Simulation summary

KSi₂P₃ (#15), C_P, site 8f at 0.15 0.32 0.82, in the growth that favours it most by r2SCAN with HSE06 band edges (remark: further charges may be stable) => midgap formation energy 1.70 eV
InAlTe₃ (#9), Mg_Al, in the growth that favours it most by r2SCAN+rVV10 with HSE06 band edges => midgap formation energy 0.30 eV
Ag2MgGeO4 (I-4), Sr on Ag's site, site 2c at 0 0.5 0.25, in equilibrium with the phases into which the crystal would decompose by r2SCAN with HSE06 band edges (remark: further charges may be stable) => midgap formation energy 0.66 eV
LaGaOS₂ (#57), Zr_La, in the growth that favours it most by r2SCAN with HSE06 band edges => midgap formation energy 3.15 eV
AgGaSiSe4 (I-4), Ag on Ga's site, in the growth that favours it most by r2SCAN+rVV10 with HSE06 band edges (remark: further charges may be stable) => midgap formation energy 0.37 eV
GaAlN₂ (#156), Pm_Ga, in the growth that favours it most by r2SCAN with HSE06 band edges => midgap formation energy 2.46 eV
Al2Mo3O12 (Pbcn), interstitial H, in the growth that favours it most by r2SCAN with HSE06 band edges => midgap formation energy 0.42 eV
Be₂TeSe (#122), N_Te, in the growth that favours it most by r2SCAN with HSE06 band edges => midgap formation energy 1.69 eV
Zn4Se3S (P-43m), N on S's site, in the growth that favours it most by r2SCAN with HSE06 band edges => midgap formation energy 1.59 eV
La₂MgNiO₆ (#148), Al_Mg, in the growth that favours it most by r2SCAN with HSE06 band edges (remark: further charges may be stable) => midgap formation energy 0.20 eV
Bi₆HfO₈(PO₄)₂ (#5), F_O, site 2b at 0 0.76 0.5, in the growth that favours it most by r2SCAN with HSE06 band edges => midgap formation energy -0.11 eV
B-type Dy₂O₃, Vac_O, site 4i at 0.03 0 0.66, in the growth that favours it most by r2SCAN with HSE06 band edges => midgap formation energy -1.79 eV
Mg₅ZnO₆ (#12), Hᵢ, in the growth that favours it most by r2SCAN with HSE06 band edges => midgap formation energy 2.16 eV
Mg₂TeS (#156), Vac_S, in the growth that favours it most by r2SCAN+rVV10 with HSE06 band edges (remark: further charges may be stable) => midgap formation energy 1.28 eV
RbBaScSi3O9 (P21/c), Tm on Sc's site, in the growth that favours it most by r2SCAN with HSE06 band edges => midgap formation energy -0.06 eV
MgZn₃Se₄ (#121), F_Se, in the growth that favours it most by r2SCAN with HSE06 band edges => midgap formation energy 1.65 eV
RbTiO(PO4) (Pna21), Ga on Ti's site, site 4a at 0.25 0.76 0.82, in the growth that favours it most by r2SCAN with HSE06 band edges => midgap formation energy 0.35 eV
chalcopyrite CuGaTe₂ (#122), Cuᵢ, in the growth that favours it most by r2SCAN+rVV10 with HSE06 band edges => midgap formation energy 1.52 eV
BaSrTiS₄ (#11), Vac_Ti, in the growth that favours it most by r2SCAN+rVV10 with HSE06 band edges (remark: further charges may be stable) => midgap formation energy 1.68 eV
trigonal Te, As_Te, in the growth that favours it most by r2SCAN+rVV10 with HSE06 band edges => midgap formation energy 0.26 eV
BaBi₂O₆ (#162), Cl_O, in equilibrium with the phases into which the crystal would decompose by r2SCAN with HSE06 band edges => midgap formation energy 1.01 eV
Ga₃AlP₄ (#215), Gaᵢ, in the growth that favours it most by r2SCAN with HSE06 band edges (remark: further charges may be stable) => midgap formation energy 3.29 eV
Ge₇Si₉ (#6), In_Ge, site 1a at 0.63 0 0.63, in the growth that favours it most by r2SCAN with HSE06 band edges => midgap formation energy 0.82 eV
KAuSe (#63), Vac_K, in the growth that favours it most by r2SCAN+rVV10 with HSE06 band edges (remark: further charges may be stable) => midgap formation energy 0.20 eV